First-principles data

When tetragonal La<sub>2</sub>PdGa<sub>4</sub>Al<sub>3</sub> (P-4m2) is calculated with r2SCAN, the nearest neighbours (Ga–Al) is 2.52 Å, the nearest neighbours (Pd–Ga) is 2.58 Å and the nearest neighbours (La–Al) is 3.30 Å.